First-principles data

Formula, Space group, System, Theory, Result
SnSiC, "P-3m1, no. 164", +3% axial strain in the [1-100] direction, GGA-PBEsol, average volume per atom 18 Å^3/atom
Gd2MgTiO6, "P2_1/c, no. 14", -, r²SCAN, Vzz at the Gd nucleus -14.6 ×10²¹ V/m²; EFG asymmetry parameter η at the Gd site 0.28; Gd quadrupolar coupling magnitude 447 MHz; highest zero-field quadrupole resonance frequency of the Gd nuclei 226 MHz; Vzz at the Mg nucleus 0.29 ×10²¹ V/m²; EFG asymmetry parameter η at the Mg site 0.66